BaPdHg in P63/mmc by r2SCAN => E_f -0.64 eV atom⁻¹
InS, sheet, two layers, turned 180°, S over a hollow by vdW-DF-cx => calculated VBM–CBM gap 1.38 eV
cubic Li2S by HSE06@PBE => calculated direct gap E_g,dir 5.401 eV
TlTaBr8 in P-1 by r²SCAN+rVV10 => E_f -0.83 eV atom⁻¹